Simulation summary

hexagonal Al<sub>3</sub>Ge<sub>2</sub>RhY<sub>3</sub> in P-62m, No. 189 / AM05 / DOS near E<sub>F</sub> (about ±0.2 eV) 0.285 states/eV per atom
tetragonal ordered BaZn<sub>2</sub>Ge<sub>1.5</sub>Si<sub>0.5</sub> in P-4m2, No. 115 / DFT (r2SCAN) / formation energy per atom -0.40 eV atom⁻¹
monoclinic LiPa<sub>8</sub>S<sub>17</sub> in C2/m, No. 12 / DFT (r2SCAN) / D(E<sub>F</sub>) 0.42 per eV per atom
NbS2F2 in P-1, at 4 GPa / rev-vdW-DF2 / calculated smallest direct gap 1.488 eV
CaY4S7 in Cm / DFT (r2SCAN) / stiffness matrix element C<sub>46</sub> -3.4 GPa
stannite CuZn2GaSe4 in I-42m, (001) surface, ending in half a plane of Zn over 2 Se / DFT (r2SCAN) / displacement of surface zinc atoms away from the middle of the slab -1.26 Å
HfSiO4 in I41/amd, N on O's site next to Y on Hf's site / hybrid DFT (HSE06) (remark: the host may rearrange around N_O–Y_Hf(+1)) / metastable transition level ε(2+/+) measured from the VBM 0.89 eV / metastable transition level ε(2+/+) measured down from the CBM 6.35 eV
monolayer BiOBr on IrO2(110) / r2SCAN+rVV10 with HSE06 band edges (remark: the sheet didn't stay whole; this method failed a lab check: a barrier's change between two contacts, against spectra) / hole Schottky barrier 3.111 eV
triclinic FeMgO<sub>7</sub>P<sub>2</sub> in P-1, No. 2 / r2SCAN+U / energy above the convex hull 0.0 meV/atom / calculated density 3.48 g cm⁻³
triclinic C<sub>14</sub>H<sub>12</sub>INTe in P-1, No. 2 / r2SCAN+rVV10 / first-neighbor distance r(C–H) 1.08 Å / first-neighbor distance r(C–N) 1.30 Å / nearest-neighbour spacing d(C–C) 1.38 Å / first-neighbor distance r(C–Te) 2.09 Å / first-neighbor distance r(H–I) 2.86 Å
hexagonal NiPY in P6<sub>3</sub>/mmc, No. 194 / DFT (r2SCAN) / Re ε<sub>r</sub> at 633 nm wavelength -1.2 / absorptive part ε<sub>2</sub> of the complex permittivity for 633 nm light 12
rhombohedral RbSTeY in R3m, No. 160 / hybrid DFT (HSE06) / electron effective mass 0.52 mₑ
tetragonal Al<sub>4</sub>La<sub>2</sub>Pt<sub>3</sub>Sc in P-4m2, No. 115 / DFT (r2SCAN) / lanthanum electric field gradient (V<sub>zz</sub>) 10.6 ×10²¹ V/m² / EFG asymmetry parameter η at the La site 0.76 / La quadrupolar coupling constant C<sub>Q</sub> (absolute value) 52.8 MHz / highest NQR transition frequency for La 10.6 MHz / scandium electric field gradient (V<sub>zz</sub>) 0.54 ×10²¹ V/m² / EFG asymmetry parameter η at the Sc site 0.00
orthorhombic CTiZr in Pmmn, No. 59 / DFT (r2SCAN) / G 86.0 GPa / Young's modulus E 213 GPa / lateral contraction ratio ν 0.24 / calculated density 5.46 g cm⁻³ / inverse volume compressibility 129 GPa / universal anisotropy index A^U 0.54
Ta2Ni3S8 in Pbam, Ta vacancy / hybrid DFT (HSE06) / transition level ε(+/−) measured from the VBM 0.79 eV / transition level ε(+/−) measured down from the CBM 0.30 eV / transition level ε(−/2−) measured from the VBM 1.06 eV / transition level ε(−/2−) measured down from the CBM 0.03 eV
monoclinic RhSTe<sub>2</sub>Y<sub>4</sub> in P2/m, No. 10 / r2SCAN+rVV10 / interband imaginary permittivity ε″ at 3 eV 9.6 / interband imaginary permittivity ε″ at 5 eV 10
monoclinic CaNi<sub>2</sub>O<sub>8</sub>P<sub>2</sub> in C2/c, No. 15 / r2SCAN+U / b-axis hole effective mass 4.9 mₑ / hole mass 5° off the a-axis 9.4 mₑ / hole eff. mass (5° from ab-plane normal) 47 mₑ
Rb2KInH6 in Fm-3m, no. 225 / hybrid DFT (HSE06) / calculated direct gap E<sub>g</sub>^dir 3.26 eV / bandgap calculated with spin–orbit coupling (SOC) 2.93 eV
Bi2ScGaO6 in P21/c / DFT (r2SCAN) (remark: has imaginary modes) / most negative phonon frequency -34 1/cm / frequency of the highest phonon mode 642 1/cm
triclinic MgO<sub>4</sub>V<sub>2</sub> in P1, No. 1 / r2SCAN+U / first-neighbor distance r(V–O) 1.91 Å / first-neighbor distance r(Mg–O) 1.94 Å
Ga<sub>0.875</sub>Al<sub>0.125</sub>As/Al<sub>0.75</sub>In<sub>0.25</sub>P heterojunction, strained to GaP<sub>0.75</sub>Sb<sub>0.25</sub> (001) / HSE06+SOC / conduction band step from the first layer to the second layer -0.199 eV / valence band step from the second layer to the first layer 0.850 eV / calculated E<sub>g</sub>(first layer) 1.485 eV / calculated E<sub>g</sub>(second layer) 2.137 eV
monoclinic C<sub>20</sub>H<sub>22</sub>N<sub>2</sub>O<sub>10</sub>S<sub>2</sub>Zn in C2/m, No. 12 / r2SCAN+rVV10 / b-axis hole effective mass 2.4 mₑ / a-axis hole mass m<sub>h</sub>,a 12 mₑ
trigonal ordered Hg<sub>0.375</sub>Zn<sub>0.625</sub>S<sub>0.625</sub>Se<sub>0.375</sub> in P3m1, No. 156, (0001)-plane biaxial strain: +1.2% / r2SCAN+rVV10 / calculated smallest direct gap 0.243 eV
YSc2AlO in P4/mmm / DFT (r2SCAN) / yttrium 4d occupation number per atom 2.2 / band center ε_4d − E<sub>F</sub> of occupied Y states -2.35 eV / scandium 3d occupation number per atom 1.8 / band center ε_3d − E<sub>F</sub> of occupied Sc states -1.95 eV / aluminum 3p occupation number per atom 2.6 / band center ε_3p − E<sub>F</sub> of occupied Al states -2.12 eV
triclinic Zn<sub>3</sub>(AsO<sub>4</sub>)<sub>2</sub>·4H<sub>2</sub>O in P-1, No. 2, n-type conduction / r2SCAN+SOC / peak relaxation-time-normalized power factor at 300 K 2.7 ×10¹⁰ W/(m K² s) / peak relaxation-time-normalized power factor at 600 K 7.5 ×10¹⁰ W/(m K² s) / peak relaxation-time-normalized power factor at 900 K 13 ×10¹⁰ W/(m K² s)
Ba8Au2P in C2/m / DFT (r2SCAN) / ⟨V<sub>Bader</sub>⟩(Ba) 49.4 Å³ / ⟨V<sub>Bader</sub>⟩(Au) 56.9 Å³ / ⟨V<sub>Bader</sub>⟩(P) 44.4 Å³
monoclinic MoS<sub>6</sub>V<sub>2</sub> in C2/m, No. 12 / r2SCAN+rVV10 / incompressibility 46 GPa
cadmium silicon diphosphide chalcopyrite, Cd antisite on the P site / hybrid DFT (HSE06) (remark: further charges may be stable) / transition level ε(3+/2+) measured from the VBM 0.02 eV / transition level ε(3+/2+) measured down from the CBM 1.99 eV / transition level ε(2+/+) measured from the VBM 0.28 eV / transition level ε(2+/+) measured down from the CBM 1.73 eV / transition level ε(+/0) measured from the VBM 1.35 eV / transition level ε(+/0) measured down from the CBM 0.66 eV
rhombohedral Ga<sub>5</sub>In<sub>2</sub>Sb<sub>7</sub> in R3m, No. 160 / DFT (r2SCAN) / formation energy per atom -0.21 eV atom⁻¹
orthorhombic OSeSrZn in Cmc2<sub>1</sub>, No. 36 / DFT (r2SCAN) (remark: signs depend on the cell's orientation) / ionic contribution to the clamped EO tensor element r<sub>33</sub> -0.85 pm/V / ionic contribution to the clamped EO tensor element r<sub>23</sub> -0.95 pm/V / ionic contribution to the clamped EO tensor element r<sub>51</sub> 0.33 pm/V / ionic contribution to the clamped EO tensor element r<sub>13</sub> 0.33 pm/V / ionic contribution to the clamped EO tensor element r<sub>42</sub> -0.64 pm/V
TiAl3-type InPd<sub>3</sub> / vdW-DF / calculated bandgap energy 0.00 eV
monoclinic BiCuIO<sub>6</sub> in C2/c, No. 15 / r2SCAN shifted to the HSE06 gap / long-wavelength limit of the optical refractive index n<sub>∞</sub> 2.13 / optical dielectric constant 4.55 / real refractive index (589 nm) 2.21 / long-wavelength birefringence 0.082 / Δn(589 nm) 0.101 / Abbe value 16